Q: What does r²SCAN give for Fe₃Ir₃Co₈ (Cmmm, orthorhombic)?
A: The cell volume V (Z = 2) is 334.9 Å³.

Q: What does GGA-PBEsol give for CoPtRh₃Al₃ (P4mm, tetragonal)?
A: The unit cell volume (8 atoms) is 103.9 Å³ and the volume per atom is 12.99 Å³.

Task: estimate the HSEsol result for HoIr (Pm3̄m, cubic).
Answer: unit cell volume 37.70 Å³ and number of atoms in the cell 2

Q: What does BEEF-vdW give for SrGaAs (P3m1, trigonal)?
A: The unit-cell volume (3 atoms) is 82.19 Å³.